Formula	Symmetry	System	Theory	Remark	Result
strontium calcium antimonide (SrCa8Sb6)	R-3	electrons	r2SCAN with spin–orbit coupling	-	S (900 K, doping 1e+18 cm⁻³) -704 uV/K; S (900 K, doping 1e+19 cm⁻³) -513 uV/K; S (900 K, doping 1e+20 cm⁻³) -316 uV/K; S (900 K, doping 1e+21 cm⁻³) -129 uV/K
Mg2TaN3	C2/m	electrons	r2SCAN with spin–orbit coupling	-	S (900 K, doping 1e+18 cm⁻³) -594 uV/K; S (900 K, doping 1e+19 cm⁻³) -398 uV/K; S (900 K, doping 1e+20 cm⁻³) -224 uV/K; S (900 K, doping 1e+21 cm⁻³) -106 uV/K
Ag3SeO3F3	R3	electrons	r2SCAN with spin–orbit coupling	The undoped crystal's own electrons and holes change the coefficient by 10 μV/K or more up to 10¹⁹ per cm³ at 300 K, up to 10²⁰ at 600 K and up to 10²⁰ at 900 K, and the second set's often at heavier doping and lower temperature too. Those values hang on the overlap, and on giving electrons and holes the same relaxation time. r2SCAN can close a real gap. HSE06 gives these bands a gap of 0.95 eV	S (900 K, doping 1e+18 cm⁻³) -72 uV/K; S (900 K, doping 1e+19 cm⁻³) -72 uV/K; S (900 K, doping 1e+20 cm⁻³) -72 uV/K
ZnAlAsSe	R3m	holes	HSE06 with spin–orbit coupling	-	S (900 K, doping 1e+18 cm⁻³) 652 uV/K; S (900 K, doping 1e+19 cm⁻³) 455 uV/K; S (900 K, doping 1e+20 cm⁻³) 269 uV/K; S (900 K, doping 1e+21 cm⁻³) 124 uV/K
CuScSb2S5	Cmc21	electrons	HSE06 with spin–orbit coupling	-	S (900 K, doping 1e+18 cm⁻³) -556 uV/K; S (900 K, doping 1e+19 cm⁻³) -361 uV/K; S (900 K, doping 1e+20 cm⁻³) -189 uV/K; S (900 K, doping 1e+21 cm⁻³) -84 uV/K
BaSrAuP	F-43m	electrons	r2SCAN with spin–orbit coupling	The undoped crystal's own electrons and holes change the coefficient by 10 μV/K or more up to 10¹⁹ per cm³ at 900 K, and the second set's often at heavier doping and lower temperature too. Those values hang on the gap, and on giving electrons and holes the same relaxation time. r2SCAN usually makes a gap too narrow. HSE06 gives these bands a gap of 0.91 eV	S (900 K, doping 1e+18 cm⁻³) -320 uV/K; S (900 K, doping 1e+19 cm⁻³) -427 uV/K; S (900 K, doping 1e+20 cm⁻³) -247 uV/K; S (900 K, doping 1e+21 cm⁻³) -98 uV/K
ordered Rb0.5Li0.5Br	Cmcm	electrons	HSE06 with spin–orbit coupling	-	S (900 K, doping 1e+18 cm⁻³) -511 uV/K; S (900 K, doping 1e+19 cm⁻³) -315 uV/K; S (900 K, doping 1e+20 cm⁻³) -138 uV/K
BaCaSi	Pnma	electrons	HSE06 with spin–orbit coupling	-	S (900 K, doping 1e+18 cm⁻³) -299 uV/K; S (900 K, doping 1e+19 cm⁻³) -326 uV/K; S (900 K, doping 1e+20 cm⁻³) -170 uV/K; S (900 K, doping 1e+21 cm⁻³) -80 uV/K